Crystal & Space group & Functional & Remark & Result \\
\hline
fluorite NpO2 & - & r2SCAN-L & - & unit cell volume (12 atoms) 160.4 Å³ \\
BeZnS2 & No. 8 & r2SCAN+D4 & - & unit cell volume 266.6 Å³; number of formula units Z 4 \\
LaB2C & No. 55 & r2SCAN & - & unit cell volume (Z = 4) 197.3 Å³ \\
Pb2PH & P3m1 & PBEsol & - & unit cell volume (4 atoms) 90.62 Å³ \\
AgCuSnTe3 & No. 11 & PBEsol & - & unit cell volume (12 atoms) 302.5 Å³ \\
Ba2PtAuAs2 & No. 38 & PET-MAD-S 1.6 (machine-learned potential) & - & unit cell volume (12 atoms) 320.7 Å³ \\
CuZnAlSe3 & No. 8 & HSE06 & - & unit cell volume (12 atoms) 268.6 Å³ \\
ScVO4 & No. 2 & r2SCAN & - & unit cell volume (36 atoms) 509.4 Å³; volume per atom 14.15 Å³ \\
BeHg3TeS3 & No. 160 & r2SCAN+D4 & - & unit cell volume (hexagonal axes) 589.6 Å³; number of atoms in the cell 24 \\
Ra2MgSeO6 & No. 225 & r2SCAN & - & unit cell volume 536.8 Å³; number of atoms in the cell 40; volume per atom 13.42 Å³ \\
Co3NiCu4 & Fmm2 & PET-OMat-S (machine-learned potential) & - & unit cell volume 363.8 Å³; number of atoms in the cell 32 \\
ScCuOTe & No. 166 & r2SCAN & - & unit cell volume (hexagonal axes) 408.2 Å³; number of atoms in the cell 24; volume per atom 17.01 Å³ \\
B2 CoFe & No. 221 & PET-OMat-S (machine-learned potential) & - & unit cell volume 22.96 Å³; number of formula units Z 1; volume per atom 11.48 Å³ \\
CdPdAs4O12 & P-31m & r2SCAN & - & unit cell volume 194.9 Å³; number of formula units Z 1 \\
Ta2CrIr & No. 123 & PET-OMAD-S (machine-learned potential) & - & unit cell volume (Z = 1) 60.53 Å³ \\
NbSi5C4Ge2 & No. 156 & HSE06 & - & unit cell volume (Z = 1) 162.5 Å³ \\
AgTlGeF6 & P312 & BLYP & - & unit cell volume 176.2 Å³; number of atoms in the cell 9; volume per atom 19.57 Å³ \\
MoReC2Se2 & No. 10 & PBE & - & unit cell volume 95.10 Å³; number of atoms in the cell 6 \\
La4PtNi2Pd & Pmm2 & PBEsol & - & unit cell volume (8 atoms) 185.5 Å³ \\
Nb3Fe & No. 225 & HSE06 & doubtful: a missing or small moment may come from starting with too little spin, or none & unit cell volume (Z = 4) 251.0 Å³; volume per atom 15.69 Å³ \\
2H-CuAlO2 & P63/mmc & rev-vdW-DF2 & - & unit cell volume 81.50 Å³; number of formula units Z 2; volume per atom 10.19 Å³ \\
Ta2CrAg & No. 123 & PBEsol & - & unit cell volume (Z = 1) 63.71 Å³; volume per atom 15.93 Å³ \\
Na2ZnGeSe4 & No. 7 & r2SCAN & - & unit cell volume 424.5 Å³; number of atoms in the cell 16 \\
ZrTa5C4 & No. 156 & LDA & - & unit cell volume 131.6 Å³; number of atoms in the cell 10 \\
Gd2CdSe4 & No. 227 & r2SCAN+rVV10 & - & unit cell volume (56 atoms) 1627 Å³ \\
hexagonal La2O2S & - & MACE-MPA-0 (machine-learned potential) & - & unit cell volume (Z = 1) 99.53 Å³ \\
RbHg2 & No. 191 & r2SCAN & - & unit cell volume (Z = 1) 107.6 Å³; volume per atom 35.86 Å³ \\
Heusler TiRu2Al & No. 225 & PBE & - & unit cell volume (16 atoms) 226.9 Å³ \\
SnNbS2 & No. 194 & r2SCAN+rVV10 & - & unit cell volume (Z = 2) 167.0 Å³ \\
CuMn4AsTe3 & No. 17 & r2SCAN+rVV10 & - & unit cell volume (18 atoms) 439.6 Å³; volume per atom 24.42 Å³ \\
SrZn2Ge2 & No. 139 & r2SCAN & - & unit cell volume (Z = 2) 204.7 Å³; volume per atom 20.47 Å³ \\
YSc2Ga2N5 & R-3m & PET-OMat-S (machine-learned potential) & - & unit cell volume (hexagonal axes, Z = 3) 343.6 Å³; volume per atom 11.45 Å³ \\